First-principles data

Compound	Symmetry	Case	Functional	Remark	Result
hexagonal barium monoaluminate	P63	point defect V(O), Wyckoff 6c, x = 0.18, y = 0.68, z = 0.74, in the chemical potential limit that most favors the defect	r2SCAN with HSE06 band edges	further charges may be stable	defect formation energy at the valence band maximum (q = +2) -5.17 eV; defect formation energy at the valence band maximum (q = +1) -2.07 eV; defect formation energy at the valence band maximum (q = 0) 0.97 eV
MnPt2	Immm	-	PBEsol+DMFT	not the ground state	maximum dynamically screened moment of a d shell in the paramagnetic state 3.807 μB; largest instantaneous d-shell magnetic moment 3.936 μB
Ba3In3Sn	C2/m	-	DFT-r2SCAN	-	average Bader volume of Ba 33.1 Å3; average Bader volume of In 42.7 Å3; average Bader volume of Sn 38.0 Å3
TlCu2F8	I422	-	DFT-r2SCAN	-	size of the spin moment per copper atom with spin-orbit interaction included 0.39 μB; net spin magnetic moment including spin–orbit interaction 1.00 μB per formula unit